Calculated properties

tetragonal ScIrCoAl [#119] by PET-OMat-S (machine-learned potential) → cell volume V 115.1 Å³, number of atoms in the cell 8
cubic YB6 (yttrium hexaboride) [#221] by SCAN → unit cell volume (7 atoms) 67.97 Å³, volume per atom 9.710 Å³
tetragonal Sc2ZnAl [#123] by DFT-PBEsol → unit cell volume (4 atoms) 73.70 Å³
CuCoAl2 [P4/mmm] by DFT-PBEsol → unit cell volume 48.07 Å³, number of formula units Z 1